Computed values

crystal	symmetry	method	result
GeSb$_{2}$S$_{4}$	I$\bar{4}$m2, #119	rSCAN	volume of the unit cell (Z = 2) 321.7 Å³
Ge	Pbam, #55	GFN1-xTB (tight binding)	unit cell volume 402.2 Å³; number of atoms in the cell 16; volume per atom 25.14 Å³
ScHf$_{3}$N$_{4}$	Pm$\bar{3}$m, #221	r2SCAN	unit cell volume 91.95 Å³; number of atoms in the cell 8
LiLa4NiO8	Cmmm	PBE+U	conventional cell volume (Z = 2) 367.9 Å³
NbCaB$_{4}$	P6/mmm, #191	WC	cell volume V 61.59 Å³; number of formula units Z 1
Ni$_{3}$Fe$_{5}$	Cmmm, #65	SevenNet-l3i5 (machine-learned potential)	conventional cell volume 181.8 Å³; number of atoms in the cell 16
Tl2Cu2SnS4	Ibam	optB88-vdW	unit cell volume (36 atoms) 837.4 Å³
SrSb$_{3}$	C2/m, #12	r2SCAN	volume of the unit cell (16 atoms) 547.4 Å³
Zr7B3	P-6m2	r2SCAN	cell volume 1394 Å³; number of atoms in the cell 80; volume per atom 17.43 Å³
rock-salt TiN	-	PBE	cell volume (Z = 4) 76.86 Å³
Pd$_{6}$Te$_{5}$S	R32, #155	PET-OMAD-S (machine-learned potential)	conventional cell volume (hexagonal axes) 731.2 Å³; number of atoms in the cell 36
Rb4Dy3ScSe8	R-3m	r2SCAN+rVV10	cell volume (hexagonal axes, 48 atoms) 1405 Å³
CaSrBa$_{4}$O$_{6}$	C2/m, #12	r2SCAN	conventional cell volume 463.5 Å³; number of formula units Z 2
B2 RuAl	Pm-3m	PBE	conventional cell volume (2 atoms) 27.11 Å³
CuSbSe	Imm2, #44	r2SCAN	unit cell volume 302.3 Å³; number of atoms in the cell 12
arsenopyrite-type FeAsSe	-	r2SCAN	cell volume 188.3 Å³; number of formula units Z 4
Li2NH	Pnma	PBE	unit cell volume 136.3 Å³; number of formula units Z 4
Fe$_{3}$Pt	P4/mmm, #123	PBEsol	unit cell volume (Z = 1) 49.52 Å³
Li3TlGa2O6	Pc	r2SCAN+rVV10	volume of the unit cell 547.7 Å³; number of formula units Z 4
In$_{2}$TlKCl$_{8}$	I$\bar{4}$, #82	r2SCAN+rVV10	unit-cell volume 708.2 Å³; number of formula units Z 2; volume per atom 29.51 Å³
NiAgPS$_{4}$	P$\bar{1}$, #2	r2SCAN+rVV10	volume of the unit cell 557.5 Å³; number of formula units Z 4
NbTa$_{3}$Ba$_{5}$O$_{15}$	P3m1, #156	PBEsol	unit-cell volume 338.5 Å³; number of formula units Z 1; volume per atom 14.10 Å³
Au$_{3}$Cu$_{3}$Cs$_{2}$S$_{4}$	P$\bar{3}$m1, #164	r2SCAN+rVV10	cell volume 647.3 Å³; number of atoms in the cell 24
GaSiTe	R$\bar{3}$m, #166	r2SCAN+rVV10	unit cell volume (hexagonal axes) 478.8 Å³; number of atoms in the cell 18